ordered AlP$_{0.5}$As$_{0.25}$Sb$_{0.25}$ (Pmm2, orthorhombic) by GFN1-xTB (tight binding) → unit cell volume (8 atoms) 177.6 Å³
elemental antimony (Sb) (Pmma, orthorhombic) by r2SCAN+rVV10 → unit cell volume 179.0 Å³, number of atoms in the cell 6
SnGeSi (Imm2) by GGA-PBEsol → unit cell volume 304.6 Å³, number of formula units Z 4
KBiSe$_{2}$ (R-3m, rhombohedral) by r²SCAN → unit cell volume (hexagonal axes, Z = 3) 365.6 Å³
SmRhH$_{6}$ (R-3m, rhombohedral) by r²SCAN → unit cell volume (hexagonal axes) 205.4 Å³, number of atoms in the cell 24, volume per atom 8.560 Å³
RbTaSBr4 (C2) by PET-OMat-S+D3(BJ) (machine-learned potential) → unit cell volume 428.7 Å³, number of atoms in the cell 14
gallium(II) selenide (GaSe) (Fm-3m, cubic) by HISS → unit cell volume 162.0 Å³, number of formula units Z 4
Sn$_{3}$As$_{4}$ (P6$_{3}$/m, hexagonal) by PET-OMat-S (machine-learned potential) → unit cell volume 466.4 Å³, number of atoms in the cell 14
cubic caesium silver antimony bromide by r2SCAN+rVV10 → unit cell volume (40 atoms) 1380 Å³
Mg$_{2}$CdZn$_{2}$Se$_{5}$ (Imm2, orthorhombic) by vdW-DF-C09 → unit cell volume 511.1 Å³, number of formula units Z 2
hexagonal YPdAl by PET-MAD-S 1.6 (machine-learned potential) → unit cell volume (9 atoms) 180.6 Å³
Be2GaAsTe2 (P3m1) by r²SCAN → unit cell volume 136.3 Å³, number of formula units Z 1, volume per atom 22.71 Å³
argentous oxide (Ag$_{2}$O) (Pnma, orthorhombic) by r²SCAN → unit cell volume (Z = 4) 173.2 Å³
Li$_{8}$Cu$_{3}$Cr$_{2}$O$_{10}$ (P1, triclinic) by PBE+U → unit cell volume 236.4 Å³, number of atoms in the cell 23
copper antimony ditelluride (CuSbTe$_{2}$) (R-3m, rhombohedral) by WC → unit cell volume (hexagonal axes, 12 atoms) 298.9 Å³
Pt$_{3}$Zn (Cmmm, orthorhombic) by rev-vdW-DF2 → unit cell volume 119.6 Å³, number of formula units Z 2
KCd2Zn2P3 (R-3m) by r²SCAN → unit cell volume (hexagonal axes, Z = 3) 538.6 Å³
Al$_{4}$W$_{5}$ (P-3m1, trigonal) by MS-B86bl → unit cell volume 138.0 Å³, number of atoms in the cell 9
Ti$_{3}$V$_{2}$WRh$_{3}$Ga$_{3}$ (Imm2, orthorhombic) by r²SCAN → unit cell volume 350.4 Å³, number of atoms in the cell 24, volume per atom 14.60 Å³
hexagonal copper monoselenide by LDA → unit cell volume (Z = 6) 225.3 Å³
KSbP2S6 (P21) by r²SCAN → unit cell volume (Z = 2) 513.8 Å³, volume per atom 25.69 Å³
CaAlSi (I4$_{1}$md, tetragonal) by r2SCAN+rVV10 → unit cell volume (12 atoms) 262.0 Å³
MnGaSn (I4/mmm) by r²SCAN → unit cell volume (12 atoms) 226.8 Å³, volume per atom 18.90 Å³
Ba3CaBr8 (P-43m) by r2SCAN+rVV10 → unit cell volume (12 atoms) 431.3 Å³